DFT results

Crystal	Symmetry	Functional	Result
PdPtAuCu2	Cm	PET-OMat-S (machine-learned potential)	unit cell volume (10 atoms) 146.1 Å³
ordered Zr1.5Ti0.5B	Cm	mBEEF	unit cell volume (12 atoms) 189.1 Å³